DFT results

| compound | space group | case | method | result |
|---|---|---|---|---|
| PbBiVO5 | C2/m | (110) surface | r2SCAN+rVV10 | E_vac − E_VBM (semilocal DFT) 5.67 eV; surface EA (semi-local DFT) 3.03 eV |
| BiO2 (100) surface | C2/c | - | r2SCAN+rVV10 | E_vac − E_VBM (semilocal DFT) 5.68 eV; surface EA (semi-local DFT) 4.05 eV |
| UTeO6 (01-12) surface | R-3 | - | r2SCAN+rVV10 | E_vac − E_VBM (semilocal DFT) 8.92 eV; surface EA (semi-local DFT) 6.83 eV |
| AlScAs2 (102) surface | I-42d | - | r2SCAN+rVV10 | E_vac − E_VBM (semilocal DFT) 5.51 eV; surface EA (semi-local DFT) 3.99 eV |
| SnAlCuSe4 (100) surface | I-4 | against: TiO2 | r2SCAN+rVV10 | E_vac − E_VBM (semilocal DFT) 5.97 eV; surface EA (semi-local DFT) 5.05 eV; barrier for electrons from rutile TiO2 without a hybrid 0.29 eV; barrier for holes from rutile TiO2 without a hybrid -1.59 eV; limiting barrier from rutile TiO2 without a hybrid -1.59 eV |
| LiSbF6 (01-12) surface | R-3 | - | r2SCAN+rVV10 | E_vac − E_VBM (semilocal DFT) 11.19 eV; surface EA (semi-local DFT) 4.97 eV |